DFT results

formula	space group	method	result
EuAlTeO6	No. 149	r2SCAN	mean Bader charge (Eu) 2.24 e; mean Bader charge (Al) 2.59 e; mean Bader charge (Te) 3.46 e; mean Bader charge (O) -1.38 e
Laves phase KBi2	-	r2SCAN+rVV10	mean Bader charge (K) 0.76 e; mean Bader charge (Bi) -0.38 e
TaWPd6	No. 25	r2SCAN	mean Bader charge (Ta) 1.63 e; mean Bader charge (W) 1.11 e; mean Bader charge (Pd) -0.46 e
YCu2Al	No. 194	r2SCAN	mean Bader charge (Y) 1.67 e; mean Bader charge (Cu) -1.33 e; mean Bader charge (Al) 0.98 e